Calculated properties

aluminum arsenide / r2SCAN meta-GGA / 3p-projected electron count per Al site in the occupied bands: 1.7 / 4s-projected electron count per As site in the occupied bands: 1.4 / As 4s-band center vs. VBM (occupied states): -10.69 eV / 4p-projected electron count per As site in the occupied bands: 3.9 / As 4p-band center vs. VBM (occupied states): -2.50 eV
Cs6Ti7Te14 (R-3), double counting: fixed, bands: r2scan, kelvin: 600 / r2SCAN+DMFT at 600 K with a fixed double counting / magnetic-ion PDOS normalized to the total DOS at the poorer DMFT gap edge (0 when the gap is absent or determined by a wide band): 0.00 %
Mg2ZnIn (I4/mmm) / r2SCAN meta-GGA / shortest Mg–In distance: 3.04 Å / shortest Mg–Zn distance: 3.04 Å
Sc2Cr4Ga3N3 (C2/c) / r2SCAN meta-GGA / E_f: -0.84 eV per atom
Li6CoO4 (P42/nmc) / r2SCAN+U / mean vibrational wavenumber of the Li sublattice: 453 cm^-1 / mean vibrational wavenumber of the Co sublattice: 209 cm^-1 / mean vibrational wavenumber of the O sublattice: 393 cm^-1
GaHf4Se8 (R-3m) / r2SCAN+rVV10 / E_f: -1.36 eV per atom
Sr2NiHfS5 (Cmc21) / r2SCAN meta-GGA / average Bader volume per Sr atom: 18.4 Å^3 / average Bader volume per Ni atom: 12.2 Å^3 / average Bader volume per Hf atom: 12.5 Å^3 / average Bader volume per S atom: 28.1 Å^3
ScTaIr2Sb2 (Pmn21) / HSE06 + SOC / a-axis electrical conductivity per relaxation time σ/τ of the undoped material at 600 K: 0.00012 ×10¹⁸ per Ω m s / a-axis electrical conductivity per relaxation time σ/τ of the undoped material at 900 K: 0.0080 ×10¹⁸ per Ω m s / undoped conductivity σ along lattice vector b divided by scattering time τ at 600 K: 2.7e-05 ×10¹⁸ per Ω m s / undoped conductivity σ along lattice vector b divided by scattering time τ at 900 K: 0.0017 ×10¹⁸ per Ω m s / c-axis electrical conductivity per relaxation time σ/τ of the undoped material at 600 K: 9.3e-05 ×10¹⁸ per Ω m s / c-axis electrical conductivity per relaxation time σ/τ of the undoped material at 900 K: 0.0063 ×10¹⁸ per Ω m s
Cs2TlMnBr6 (Fm-3m) / r2SCAN+U+rVV10 / shortest Mn–Br distance: 2.62 Å / shortest Tl–Br distance: 2.93 Å / shortest Cs–Br distance: 3.93 Å
ordered BaBr1.5Cl0.5 (P-4m2) / r2SCAN + SOC / magnitude of the valence-band spin splitting: 0.00 meV / SOC-induced conduction-band spin splitting: 0.00 meV
Ba2CuAl7 (P-4m2) / HSE06 hybrid DFT / bulk modulus K: 55 GPa
La4GeSbSe2 (P2/m) / r2SCAN+rVV10 / elastic constant C11: 108 GPa / elastic constant C12: 34.2 GPa / elastic constant C13: 47.0 GPa / elastic constant C22: 114 GPa / elastic constant C23: 49.1 GPa / elastic constant C33: 99.6 GPa
C14H38N4NiO10 (P-1) / r2SCAN+rVV10 / 2p-projected electron count per N site in the occupied bands: 3.7 / N 2p-band center vs. VBM (occupied states): -6.16 eV / 1s-projected electron count per H site in the occupied bands: 0.6 / H 1s-band center vs. VBM (occupied states): -7.08 eV / 3d-projected electron count per Ni site in the occupied bands: 8.3 / Ni 3d-band center vs. VBM (occupied states): -2.06 eV
BaMn2Al9 (P6/mmm) / r2SCAN meta-GGA / ρλ along the worst axis: 28.8 ×10⁻¹⁶ Ω m² / spin polarization of the current: -14 %
chromium orthovanadate (Imma) / r2SCAN+U / energy offset ΔE to the next same-spin valence band: 0.02 eV
TiO2-II (Pbcn), electrons / r2SCAN + SOC / (PF/τ)_max (300 K): 33 ×10¹⁰ W/(m K² s) / (PF/τ)_max (600 K): 46 ×10¹⁰ W/(m K² s) / (PF/τ)_max (900 K): 50 ×10¹⁰ W/(m K² s)
BaMn2Sb2 (I4/mmm) / PBE0 (remark: in its own antiferromagnetic order) / magnetic moment per atom: 0.00 μ_B/atom
Ca3Ga9Al2 (Immm) / r2SCAN meta-GGA / width of the photon-energy range with hyperbolic dispersion: 0.00 eV / absorptive part ε2 of the interband dielectric function averaged from 800 to 2500 nm: 37
Y3CSb (Cmcm) / r2SCAN meta-GGA / average Bader volume per Y atom: 17.9 Å^3 / average Bader volume per C atom: 21.8 Å^3 / average Bader volume per Sb atom: 41.9 Å^3
Ru2NiAl2 (I4mm) / DFT (PBEsol) / E_f: -0.41 eV per atom
La5CuPb3 (P63/mcm) / r2SCAN meta-GGA / average Bader charge of La: 1.28 e / average Bader charge of Cu: -1.00 e / average Bader charge of Pb: -1.80 e
C2H6MnO6S (Fddd) / r2SCAN+U+rVV10 shifted to the HSE06 gap / long-wavelength index of refraction: 1.61 / high-frequency dielectric constant: 2.59 / refractive index n (λ = 589 nm): 1.62 / birefringence in the long-wavelength limit: 0.054 / birefringence Δn at 589 nm: 0.056 / νd: 74
Fr2TaPo3O12 (R-3m) / r2SCAN meta-GGA / real dielectric function ε1(633 nm): 3.9 / ε″(633 nm): 2.8
GaAl3P4 (P-43m) / r2SCAN meta-GGA / high-frequency dielectric constant: 7.83 / ionic permittivity: 2.16 / refraction index: 2.80 / birefringence magnitude: 0.000 / sub-gap reflectivity R: 0.224 / electronic polarisability: 27.2 Å³ per formula unit
Y2AlSn2 (Immm) / r2SCAN meta-GGA / bulk modulus K: 70 GPa
La3CuSiS7 (P63), at 300 K / r2SCAN meta-GGA / phonon frequency at which cumulative κ_lat reaches 50% of the total: 40 cm^-1 / phonon frequency at which cumulative κ_lat reaches 90% of the total: 96 cm^-1
SrPb2MnBr8 (P2/m) / r2SCAN+U+rVV10 / principal EFG component Vzz at the Mn site: 0.81 ×10²¹ V/m² / EFG asymmetry parameter η at the Mn site: 0.34 / modulus of the manganese nuclear quadrupole coupling e²Qq/h: 6.43 MHz / highest NQR transition frequency for Mn: 1.89 MHz
Na3MoF7 (Cm) / r2SCAN+U shifted to the HSE06 gap / index of refraction at 21° to the a-axis for a wavelength of 589 nm: 1.48 / refractive index along the b axis at 589 nm: 1.50 / n(589 nm) at 55° from c: 1.51
IrZn16Ge8Si8As31 (P1) / r2SCANh / magnetic moment per atom: 0.00 μ_B/atom
LaPdGa2Si (I4mm) / HSE06 hybrid DFT / lowest optical phonon frequency at Γ (imaginary shown as negative): 101.9 cm^-1
magnesium orthosilicate (Cmc21), H_i defect, at the allowed chemical potentials that minimize its formation energy / r2SCAN with HSE06 band edges / formation energy at the VBM for charge state +1: -1.69 eV / formation energy at the VBM for charge state -1: 7.17 eV
BeZnO2 (I-42d), +1.5% biaxial strain in the (100) plane, other dimensions held / HSE06+BSE / RI at 589 nm (incl. excitons): 1.972